First-principles data

1. cubic MgCu₂(110) contact to tetragonal InGaAs₂(100) [zincblende (110)]: r2SCAN+rVV10 with HSE06 band edges (remark: this method failed a lab check: a barrier's change between two metals on one substrate) electron barrier -0.09 eV, hole barrier 0.65 eV
2. cubic V(100) contact to orthorhombic InBr(010): r2SCAN+rVV10 with HSE06 band edges (remark: this method failed a lab check: a barrier's change between two metals on one substrate) electron barrier 0.572 eV, hole barrier 0.734 eV
3. Ti3Rh5 on Si(110): r2SCAN with HSE06 band edges (remark: this method failed its lab check) electron barrier 0.63 eV, hole barrier 0.49 eV
4. P63/mmc Zr(0001) on R-3m Sr3V2O8(0001): r2SCAN+rVV10 with HSE06 band edges (remark: this method failed a lab check: a barrier's change between two metals on one substrate) electron barrier 0.65 eV, hole barrier 4.58 eV
5. ZrZn₂/F-terminated diamond(001) metal-semiconductor junction: r2SCAN with HSE06 band edges (remark: this method failed its lab check) electron barrier 0.56 eV, hole barrier 4.74 eV
6. Os(0001) on Zr-ended CaZrO3(010) (orthorhombic perovskite structure): r2SCAN+rVV10 with HSE06 band edges electron barrier 2.51 eV
7. Ru(101̄0)–PtTe₂ monolayer interface: r2SCAN+rVV10 with HSE06 band edges (remark: the sheet didn't stay whole; this method failed a lab check: a barrier's change between two contacts, against spectra) electron barrier 1.09 eV, hole barrier -0.436 eV
8. Cd(101̄0)–PtSe₂ monolayer interface: r2SCAN+rVV10 with HSE06 band edges (remark: this method failed a lab check: a barrier's change between two contacts, against spectra) electron barrier 0.714 eV, hole barrier 1.03 eV
9. PdGe on CdZnTe2(001): r2SCAN with HSE06 band edges (remark: this method failed a lab check: a barrier's change between two contacts on one III–V crystal; this method failed a lab check: a barrier's change between two nitrides or other such compounds on Si or Ge) electron barrier 0.67 eV, hole barrier 0.81 eV
10. Ti2Pd3 on InGaAs2(110): r2SCAN with HSE06 band edges (remark: this method failed its lab check) electron barrier -0.07 eV, hole barrier 0.59 eV
11. Re on ZnSe(001): r2SCAN with HSE06 band edges (remark: this method failed a lab check: a barrier's change between two contacts on one III–V crystal; this method failed a lab check: a barrier's change between two nitrides or other such compounds on Si or Ge) electron barrier 1.51 eV, hole barrier 0.778 eV
12. cubic NbO(100) contact to monoclinic Ga₂O₃(100): r2SCAN+rVV10 with HSE06 band edges (remark: this method failed a lab check: a barrier's change between two metals on one substrate) electron barrier -0.29 eV, hole barrier 4.45 eV